First-principles data

With HSEsol, we obtain for red bronze KMo3O9 (C2/m) a unit cell volume (Z = 4) of 710.3 Å³. Calculations on monoclinic Ca3Ag2AuPSb2 (Pm) with PET-OMat-S (machine-learned potential) yield a unit cell volume (Z = 1) of 210.8 Å³. Calculations on L12-ordered AgCu3 with PET-MAD-S 1.6 (machine-learned potential) yield a unit cell volume (Z = 1) of 51.92 Å³ and a volume per atom of 12.98 Å³. Calculations on tetragonal ZnTi28N35 (I4/m) with r2SCAN meta-GGA yield a unit cell volume (128 atoms) of 1289 Å³ and a volume per atom of 10.07 Å³.